First-principles data

r2SCAN gives Mg2AuGaSe4 in I-42m a volume of the conventional unit cell (Z = 2) of 404.5 Å³. r2SCAN predicts that orthorhombic Ba3PdGa3 intermetallic in Cmcm has a conventional cell volume of 833.0 Å³, a number of atoms in the cell of 28 and a volume per atom of 29.75 Å³. PBEsol gives monoclinic Pd8SbP2 in C2/m a unit-cell volume of 330.4 Å³, a number of formula units Z of 2 and a volume per atom of 15.02 Å³. SevenNet-l3i5+D3(BJ) (machine-learned potential) gives monoclinic C7H3F2P in P2_1/m (remark: doubtful: it relaxed to a cell whose proportions differ from the given one's by over 8%) a cell volume (Z = 2) of 321.3 Å³. r2SCAN predicts that KOsSbO6 in Imma has a volume of the conventional unit cell (Z = 4) of 527.4 Å³ and a volume per atom of 14.65 Å³. PET-OMat-S (machine-learned potential) predicts that monoclinic BeHgZn8Se6Te4 in C2 has a unit cell volume of 1034 Å³ and a number of atoms in the cell of 40. r²SCAN0 gives tetragonal strontium silver tin fluoride (Sr7AgSn8F48) in I4/mmm a conventional cell volume (128 atoms) of 2596 Å³. r²SCAN+U predicts that triclinic Mg(VO)4(PO4)4 in P1 has a volume of the unit cell (Z = 1) of 335.0 Å³. PET-OMat-S (machine-learned potential) predicts that tetragonal molybdenum iron gallium nitride (Mo2FeGaN) in P4/mmm has a volume of the unit cell of 63.97 Å³ and a number of formula units Z of 1. PBEsol predicts that VWN2 in P-6m2 has a unit cell volume of 111.3 Å³, a number of atoms in the cell of 12 and a volume per atom of 9.275 Å³. r2SCAN predicts that cubic V2ReMn intermetallic in Fm-3m has a cell volume (Z = 4) of 215.7 Å³. PBEsol gives orthorhombic lithium oxide (LiO8) in F222 a conventional cell volume of 366.5 Å³, a number of formula units Z of 4 and a volume per atom of 10.18 Å³. r²SCAN+SOC predicts that triclinic tantalum niobium molybdenum arsenide (TaNb2MoAs4) in P1 has a cell volume of 137.1 Å³ and a number of formula units Z of 1. vdW-DF2 gives rhombohedral CdZrO3 (cadmium zirconate) in R3c a volume of the unit cell (hexagonal axes, Z = 6) of 423.0 Å³. HSE06 predicts that trigonal magnesium yttrium sulfide (MgY2S3) in P-3m1 has a unit cell volume of 119.6 Å³, a number of atoms in the cell of 6 and a volume per atom of 19.94 Å³. MACE-MPA-0 (machine-learned potential) gives cubic LaNiBi intermetallic in F-43m a volume of the unit cell of 304.1 Å³, a number of atoms in the cell of 12 and a volume per atom of 25.34 Å³. LAK gives rhombohedral vanadium gallium carbide (V2GaC) in R-3m a conventional cell volume (hexagonal axes, 12 atoms) of 147.4 Å³ and a volume per atom of 12.28 Å³. r2SCAN gives orthorhombic VGe2 (vanadium digermanide) in Fddd a unit-cell volume of 753.8 Å³ and a number of atoms in the cell of 48. HSE06 predicts that Al2Si2O7 in C2/m has a unit cell volume (22 atoms) of 214.0 Å³. HSE06 gives orthorhombic Si2CSn in Fmm2 a volume of the conventional unit cell (Z = 4) of 296.4 Å³. r2SCAN predicts that monoclinic silver rhodium telluride (AgRhTe4) in P2_1/c has a cell volume V (12 atoms) of 306.5 Å³ and a volume per atom of 25.54 Å³. rev-vdW-DF2 predicts that monoclinic mercury manganese fluoride (HgMnF6) in C2/m has a unit-cell volume (16 atoms) of 206.9 Å³ and a volume per atom of 12.93 Å³. r²SCAN+rVV10 predicts that triclinic K2AgPS4 in P-1 has a unit-cell volume of 398.7 Å³ and a number of atoms in the cell of 16. r²SCAN+U gives NaLa7Ni8O16(O2)8 in P-1 a conventional cell volume (48 atoms) of 625.0 Å³. PBEsol predicts that C15 TaV2 in Fd-3m has a cell volume V (24 atoms) of 350.0 Å³. r2SCAN gives tetragonal yttrium nickel oxide (Y2NiO4) in I4/mmm a conventional cell volume of 166.1 Å³ and a number of atoms in the cell of 14. LDA predicts that half-Heusler VCoGe has a unit-cell volume of 157.8 Å³ and a number of atoms in the cell of 12. r2SCAN predicts that hexagonal yttrium copper tin sulfide (Y3CuSnS7) in P6_3 has a unit cell volume (Z = 2) of 513.8 Å³. r²SCAN+U predicts that trigonal barium lead nickel fluoride (BaPbNiF6) in P3 has a cell volume of 129.2 Å³ and a number of atoms in the cell of 9. SOGGA11 predicts that tetragonal molybdenum nickel silicide (MoNi2Si2) in P4/mbm has a unit cell volume (Z = 2) of 125.4 Å³. PET-OMAD-S (machine-learned potential) predicts that monoclinic cadmium mercury zinc telluride (CdHgZnTe3) in Cm has a unit cell volume of 385.6 Å³ and a number of formula units Z of 2. r2SCAN predicts that triclinic Cu2Mg(PO4)2 in P1 has a conventional cell volume (13 atoms) of 142.3 Å³.